First-principles data

monoclinic Ca1 Ge1 O8 P2 [C2/m]
functional: r2SCAN
modulus of rigidity: 66.2 GPa
Young's modulus E: 160 GPa
Poisson ratio: 0.21
mass density: 3.64 g cm⁻³
K: 81.0 GPa
universal elastic anisotropy index: 0.82

Ti2Al0.25Sn0.75C [P63/mmc], random solid solution
functional: r2SCAN
enthalpy of formation: -0.81 eV per atom

triclinic Mo2 Te4 V1 [P-1], on the lattice of Ti2VTe4
functional: PBEsol
calculated E_gap: 0.00 eV

trigonal Se1 Sn1 Te1 [P-3m1], -1.5% biaxial strain in the (0001) plane
functional: rVV10
lowest zone-center optical phonon frequency (negative if imaginary): 29.60 1/cm

orthorhombic Ag2 Au10 Ca1 [Fmmm]
functional: r2SCAN
CIELAB lightness L*: 85
a*: 4
yellowness (b*): 17
chroma C*: 18

tetragonal As1 O5 Ta1 [P4/n], electrons in the conduction band
functional: r²SCAN+SOC
thermopower S with 1e+18 carriers/cm³ at 900 K: -663 μV K⁻¹
thermopower S with 1e+19 carriers/cm³ at 900 K: -465 μV K⁻¹
thermopower S with 1e+20 carriers/cm³ at 900 K: -275 μV K⁻¹
thermopower S with 1e+21 carriers/cm³ at 900 K: -130 μV K⁻¹

NiTeSe [P3m1]
functional: r²SCAN+rVV10
Fermi-level density of states g(EF) in the presence of SOC: 0.42 per eV per atom

tetragonal Cs1 F8 Np1 [P4/nmm]
functional: r²SCAN shifted to the HSE06 gap
direct absorption onset at α = 1 μm⁻¹: 3.45 eV
calculated absorption onset relative to the band gap: 0.01 eV
direct absorption onset at α = 10 μm⁻¹: 3.50 eV
linear absorption coefficient (direct transitions, 589 nm): 0.00 per μm
ideal PCE at 0.5 μm absorber thickness (direct transitions only): 1.5 %

hexagonal Cu2 Mg3 Y1 [P63/mmc]
functional: r2SCAN
interband part of Im ε(ω) at a photon energy of 0.5 eV: 80
interband part of Im ε(ω) at a photon energy of 0.75 eV: 45
interband part of Im ε(ω) at a photon energy of 1 eV: 53
interband part of Im ε(ω) at a photon energy of 1.25 eV: 35
interband part of Im ε(ω) at a photon energy of 1.5 eV: 19
interband part of Im ε(ω) at a photon energy of 2 eV: 11

tetragonal Pd2 Sc1 Zn1 [I4/mmm]
functional: r2SCAN
size of the Pd NMR quadrupolar coupling CQ: 50.9 MHz
highest ν_NQR(Pd): 15.3 MHz
zinc electric field gradient (Vzz): -2.74 ×10²¹ V/m²
EFG asymmetry parameter η at the Zn site: 0.00
size of the Zn NMR quadrupolar coupling CQ: 8.08 MHz
highest ν_NQR(Zn): 2.42 MHz

triclinic Al1 Cu2 Fe1 O5 [P-1]
functional: r²SCAN+U
calculated E_gap: 0.83 eV

trigonal N1 Y2 [P-3m1]
functional: r²SCAN+rVV10
avg. Im ε_inter for λ from 800 to 2500 nm: 16

Y8GeSe3S3 [R-3m]
functional: r2SCAN
germanium electric field gradient (Vzz): -0.11 ×10²¹ V/m²
EFG asymmetry parameter η at the Ge site: 0.00
size of the Ge NMR quadrupolar coupling CQ: 0.535 MHz
highest ν_NQR(Ge): 0.089 MHz
selenium electric field gradient (Vzz): -3.78 ×10²¹ V/m²
EFG asymmetry parameter η at the Se site: 0.38

YAg2AsSe4 [P2/m]
functional: r2SCAN
formation energy relative to the convex hull: 80 meV/atom
cohesive energy per atom: 3.57 eV per atom
mass density: 6.31 g cm⁻³

tetragonal ordered Mg0.5Cd0.5S [P-4m2]
functional: r2SCAN
highest linear electro-optical (Pockels) coefficient: 2.11 pm/V
(n³r)_max: 20.4 pm/V
largest electro-optic n³r normalised to the permittivity along the field: 2.70 pm/V

Tb6FeSb2 [P-62m], 121Sb Mössbauer spectrum
functional: r²SCAN+rVV10
Sb isomer shift relative to InSb: 1.73 mm/s
quadrupole coupling eQV_zz at the Sb site: 0.88 mm/s
antimony electric field gradient (Vzz): -2.01 ×10²¹ V/m²
EFG asymmetry parameter η at the Sb site: 0.00

tetragonal Au2 Co1 O2 S2 Sr2 [I4/mmm]
functional: vdW-DF
mean density of states in a window of roughly ±0.2 eV centred on EF: 0.486 states/eV per atom
spin polarization around the Fermi energy: -80.67 %
largest local spin magnetic moment μ_spin: 2.061 Bohr magnetons

trigonal Ca2 Ga6 Pt1 [P-3m1]
functional: r2SCAN
interband part of Im ε(ω) at a photon energy of 0.5 eV: 77
interband part of Im ε(ω) at a photon energy of 0.75 eV: 57
interband part of Im ε(ω) at a photon energy of 1 eV: 54
interband part of Im ε(ω) at a photon energy of 1.25 eV: 43
interband part of Im ε(ω) at a photon energy of 1.5 eV: 37
interband part of Im ε(ω) at a photon energy of 2 eV: 19

VCoRu2 [P4/mmm]
functional: r2SCAN
spectral extent of optical hyperbolicity: 0.00 eV
avg. Im ε_inter for λ from 800 to 2500 nm: 68

tetragonal Ca2 Ge2 Rh5 Sc1 [P4/mbm]
functional: r2SCAN
maximum ρλ over the transport axes: 36.6 ×10⁻¹⁶ Ω m²

tetragonal InGaP2(100) [zincblende (110)] on top of orthorhombic CaCl2(110)
functional: r²SCAN+rVV10 with HSE06 band edges
valence band step from CaCl2 to InGaP2: 2.86 eV
conduction band step from CaCl2 to InGaP2: -2.40 eV

HgNi3O2(TeO3)2 [R-3m], temperature: 300
functional: Boltzmann equation in PET-OMat, on a structure that the potential relaxed and DFT didn't
remark: without scattering by spins
MLIP-based phonon thermal conductivity in the b direction at 300 K from Boltzmann transport theory: 5.24 W m-1 K-1
phonon thermal conductivity along the c axis at 300 K from the BTE with an ML potential: 4.22 W m-1 K-1

tetragonal As1 La1 O1 Ta1 [P4/nmm]
functional: HSE06
largest absolute integrated magnetization in any Ta atomic sphere: 0.11 Bohr magnetons

monoclinic Fe2 H3 K1 Mo2 O10 [C2/m]
functional: r²SCAN+U
net magnetic moment μ: 0.00 μB/atom

InSe(0001) [P63/mmc] deposited on monoclinic SrAl4O7(100)
functional: r²SCAN+rVV10
ideal work of separation (W_sep): 0.296 J m-2
closest atomic contact across the interface: 2.91 angstrom
interface dipole barrier: 0.237 eV

tetragonal Al2 Mn1 Pd9 [P4/mmm]
functional: r2SCAN
mean atomic volume: 14.6 Å3/atom

tetragonal As4 Be1 Ge2 Hg1 [I-42m]
functional: PET-OMat-S (machine-learned potential)
remark: without LO-TO splitting
highest Γ-point phonon frequency: 497 1/cm

orthorhombic O7 Ru1 Sm3 [Amm2]
functional: r2SCAN
root-mean-square displacement of oxygen atoms along a at 298 K: 0.078 angstrom
rms displacement of O along the b axis at 298 K: 0.091 angstrom
rms displacement of O along c at 298 K: 0.115 angstrom

cubic Ag3 Na1 Te4 Zr1 [P-43m]
functional: r²SCAN+rVV10
elastic modulus c11: 47.1 GPa
elastic modulus c12: 24.4 GPa
elastic modulus c44: 3.1 GPa

ilmenite-type TiSnO3
functional: r²SCAN+rVV10
modulus of rigidity: 30 GPa
Young's modulus E: 73 GPa

orthorhombic ordered InBr0.5Cl0.5 [Pmmn], 2 + 2 superlattice
functional: LDA
remark: doubtful
electron band mass: 0.24 m_0

ScIr3B4 [P63/m]
functional: r2SCAN
unscreened plasma energy of the conduction electrons: 2.02 eV
smallest eigenvalue of the unscreened plasma frequency tensor: 1.82 eV
total solar absorptance of an opaque surface: 51 %
luminous transmittance T_lum for a 10 nm thin film: 17 %
spectral extent of optical hyperbolicity: 0.00 eV
avg. Im ε_inter for λ from 800 to 2500 nm: 16